Calculated properties

At the r2SCAN+U shifted to the HSE06 gap level, Ac2NiSnO6 [P21/c] shows an onset of direct absorption at 1 per μm of 4.81 eV, a calculated onset above band gap of 0.47 eV, an onset of direct absorption at 10 per μm of 5.33 eV, a direct absorption at 589 nm of 0.00 per μm and an efficiency of an ideal solar cell 0.5 μm thick by direct absorption of 0.0 %.